{"compound": "Zn₃SeTe₂", "space_group": "I4̄m2", "method": "PBEsol", "unit-cell volume (12 atoms) [Å³]": 312.6}
{"compound": "Co₄Au₅ intermetallic", "space_group": "I4/mmm", "method": "EAM (force field)", "remark": "doubtful: it relaxed to a cell whose proportions differ from the given one's by over 8%", "unit cell volume (Z = 2) [Å³]": 258.9}